r²SCAN+rVV10 gives C₃H₇N₄Cl in C2/c, no. 15 a m* of holes at 6° from the c-axis of 2.6 m_0, a hole mass along the b-axis of 5.2 m_0 and a hole effective mass at 6° from the normal to the bc plane of 6.0 m_0.
r²SCAN predicts that Na2Mg3Cl8 in R-3m has an in-plane (ab) hole effective mass of 3.6 m_0 and a hole eff. mass (c direction) of 13 m_0.
r²SCAN+rVV10 gives Cs₄CuAgP₂ in C2/m, no. 12 a hole mass along the b-axis of 0.90 m_0, a hole eff. mass (c direction) of 1.4 m_0 and a mh* (∥ a) of 4.6 m_0.
r²SCAN+rVV10 predicts that C₂H₂AgN₇O₄ in P2₁2₁2₁, no. 19 has a mh* (∥ a) of 2.8 m_0 and a hole mass along the b-axis of 12 m_0.
r²SCAN+rVV10 predicts that C10H4Cl2N2S in P-1 has a hole effective mass at 11° from the b axis of 0.93 m_0, a m* of holes at 9° from the a-axis of 2.1 m_0 and an effective hole mass along the ab-plane normal of 42 m_0.
r²SCAN gives Rb₃TlZn₂F₈ in P3̄m1, no. 164 an in-plane (ab) hole effective mass of 3.2 m_0.
r²SCAN gives CeHO in R3̄m, no. 166 an in-plane (ab) hole effective mass of 9.0 m_0 and a hole eff. mass (c direction) of 7.5 m_0.
r²SCAN+rVV10 predicts that Li₃DyHo₂Te₆ in C2/m, no. 12 has an effective hole mass along the ab-plane normal of 0.37 m_0, a hole mass along the b-axis of 0.83 m_0 and a mh* (∥ a) of 0.85 m_0.
r²SCAN predicts that La₃Mg₂RuO₉ in P2₁/c, no. 14 has a m* of holes at 5° from the a-axis of 8.2 m_0 and a hole effective mass at 5 degrees from the direction perpendicular to the ab plane of 34 m_0.
r²SCAN+rVV10 predicts that InGaTe₃ in Cc, no. 9 has a hole effective mass at 4 degrees from the direction perpendicular to the ab plane of 0.16 m_0, a hole mass along the b-axis of 1.2 m_0 and a m* of holes at 4° from the a-axis of 1.7 m_0.
r²SCAN+rVV10 predicts that Pb₃Se₂Br₂ in C2/m, no. 12 has a hole mass along the b-axis of 0.21 m_0, a hole effective mass at 8° from the normal to the bc plane of 1.1 m_0 and a m* of holes at 8° from the c-axis of 2.9 m_0.
r²SCAN predicts that SnNb(PO₄)₂ in C2/m, no. 12 has a hole mass along the b-axis of 6.5 m_0 and an effective hole mass along the ab-plane normal of 18 m_0.